DFT results

ZnSc2GeO6 (P-3m1) by r²SCAN+D3(BJ) -> conventional cell volume 117.2 Å³, number of formula units Z 1, volume per atom 11.72 Å³
TiTaRe2 (R-3m, no. 166) by GGA-PBEsol -> unit cell volume (hexagonal axes, Z = 6) 368.6 Å³
Mg2Cu2PAs (P-6m2) by GGA-PBEsol -> unit cell volume 96.80 Å³, number of formula units Z 1, volume per atom 16.13 Å³
Cs2KYF6 (Fm-3m, no. 225) by GGA-PBE -> cell volume (40 atoms) 884.8 Å³
Y2NiGa (P21/m, no. 11) by r²SCAN+rVV10 -> conventional cell volume 172.6 Å³, number of formula units Z 2, volume per atom 21.57 Å³
Mg3Sb2P4 (P-43m) by WC -> cell volume V (9 atoms) 231.6 Å³
Ca3Ni3Cu (Cmcm, no. 63) by r²SCAN -> conventional cell volume 535.1 Å³, number of formula units Z 4
Sr2SnTiO6 (Fm-3m, no. 225) by PET-OMAD-S+D3(BJ) (machine-learned potential) -> unit cell volume 493.0 Å³, number of atoms in the cell 40